Task: estimate the r2SCAN result for Ni4Al3Si (space group P4/mmm).
Answer: volume of the conventional unit cell 92.00 Å³, number of formula units Z 1 and volume per atom 11.50 Å³

Q: What does HISS give for ZnRh2NiC (space group P4/mmm)?
A: The volume of the conventional unit cell is 58.59 Å³ and the number of formula units Z is 1.